Ge₂S₃Se (space group Pm, no. 6)
functional: r2SCAN+rVV10
lowest zone-centre optic mode frequency (negative when imaginary): 101.5 cm⁻¹

Be₂CuScTe₄ (space group I4̄2m, no. 121), on the lattice of Be2CuGaTe4
functional: GGA-PBEsol
harmonic average of the effective mass of holes over crystal directions: 0.715 m0
G_VRH: 9.61 GPa
Young's modulus E in the Hill approximation: 27.54 GPa
c11: 81.81 GPa
c12: 54.07 GPa

Te substituting for Ge at the interface between GeO₂ and the Ge(001) substrate, 1.55×10¹⁴ per cm²
functional: HSE
remark: energies inside the oxide are probably several eV too high; a lone dopant may differ; an idealized interface; this method failed its lab check
substitutional impurity energy in the bulk of the germanium, referenced to the principal interfacial site: 1.58 eV
energy at the substitutional site in the second Ge atomic layer relative to the main interface site: 0.00 eV
energy at the Ge site in bulk GeO₂ relative to the main interface site: 2.50 eV

Bi₂Cu₂InO₄S₂ (space group I4/mmm, no. 139)
functional: r2SCAN+rVV10
cell volume per atom: 15 A^3/atom